{"compound": "NiRuTaO6", "space_group": "Cmmm, No. 65", "system": "transition: either", "method": "HSE06 fit to orders", "Curie–Weiss temperature ΘCW from a spin-model fit to HSE06 energies of magnetic orders [K]": -416}